Calculated properties

Task: estimate the r²SCAN result for CaNi₆Zn₆ [Immm].
Answer: real part ε_1 of the complex permittivity for 633 nm light -9.5 and imaginary part of the dielectric function at 633 nm 16

Task: estimate the r²SCAN result for Ga₄GeSr₂Zn₃ [P4̄m2].
Answer: real part ε_1 of the complex permittivity for 633 nm light -3.2 and imaginary part of the dielectric function at 633 nm 21

Q: What does r²SCAN give for CaIr2Al10 [Cmcm]?
A: The real part ε_1 of the complex permittivity for 633 nm light is 8.4 and the imaginary part of the dielectric function at 633 nm is 36.

Task: estimate the r²SCAN result for CuIrY₂ [P2₁/m].
Answer: real part ε_1 of the complex permittivity for 633 nm light 0.47 and imaginary part of the dielectric function at 633 nm 16

Task: estimate the r²SCAN result for ZrCoIrIn [F-43m].
Answer: real part ε_1 of the complex permittivity for 633 nm light 15 and imaginary part of the dielectric function at 633 nm 12

Q: What does r²SCAN give for MgSc₂Zn₈ [Immm]?
A: The real part ε_1 of the complex permittivity for 633 nm light is -10 and the imaginary part of the dielectric function at 633 nm is 24.

Q: What does r²SCAN give for Zr4Bi3 [I-43d]?
A: The real part ε_1 of the complex permittivity for 633 nm light is 2.4 and the imaginary part of the dielectric function at 633 nm is 16.

Task: estimate the r²SCAN result for Ba3Zn2Ga2 [C2/m].
Answer: real part ε_1 of the complex permittivity for 633 nm light -4.4 and imaginary part of the dielectric function at 633 nm 12